Calculated properties

ordered Cd₀.₅Zn₀.₅TiO₃ [No. 146]
functional: r²SCAN
density ρ: 5.66 g cm⁻³
decomposition energy (negative if stable): 48 meV per atom
E_coh: 5.45 eV/atom

Ti2NbN2 [Immm]
functional: r²SCAN
density ρ: 6.17 g cm⁻³
decomposition energy (negative if stable): 60 meV per atom
E_coh: 6.57 eV/atom
electronic density of states at the Fermi level N(EF): 0.52 per eV per atom

Na₂PdF₄ [No. 139]
functional: r2SCAN+rVV10
density ρ: 4.14 g cm⁻³
decomposition energy (negative if stable): 269 meV per atom
E_coh: 3.55 eV/atom

Sc3NiSi3 [C2/m]
functional: PBE
density ρ: 3.92 g cm⁻³
decomposition energy (negative if stable): -3 meV per atom
E_coh: 5.27 eV/atom
electronic density of states at the Fermi level N(EF): 0.50 per eV per atom